r²SCAN gives painite (CaAl9ZrO15(BO3)) a rigidity modulus of 130 GPa, a tensile modulus of 326 GPa, a negative ratio of transverse to axial strain of 0.25, a crystallographic density D_x of 4.01 g/cm^3, a bulk modulus (K) of 218 GPa and a Ranganathan–Ostoja-Starzewski anisotropy index of 0.07. Experimentally, it has a density of 4.01 g/cm³ (painite, from specific gravity). r²SCAN predicts that B19 MoPt has a phonon free energy F_ph(50 K) of 30 meV atom⁻¹, a phonon free energy F_ph(100 K) of 27 meV atom⁻¹, a phonon free energy F_ph(200 K) of 9 meV atom⁻¹, a phonon free energy F_ph(298 K) of -20 meV atom⁻¹, a phonon free energy F_ph(600 K) of -151 meV atom⁻¹ and a phonon free energy F_ph(1000 K) of -385 meV atom⁻¹. r²SCAN shifted to the HSE06 gap gives GePN3 (P21) a direct absorption onset at α = 1 μm⁻¹ of 5.53 eV, a computed blueshift of the absorption onset from the bandgap of 0.05 eV, a direct absorption onset at α = 10 μm⁻¹ of 5.96 eV, an α_dir(589 nm) of 0.00 per μm and a maximum theoretical PV efficiency for a 0.5-micrometer-thick absorber (direct absorption only) of 0.0 %. r²SCAN gives In3Al2P2Sb3 (R3m) (-1.5% uniaxial strain along [1-100]) a volume of 28.7 Å³ per atom.